formula	symmetry	functional	electron band mass [m₀]
Cs3AlGe2O7	C2/c	DFT-r2SCAN	0.43
C10H10CoI	Cmcm	r2SCAN+rVV10	1.50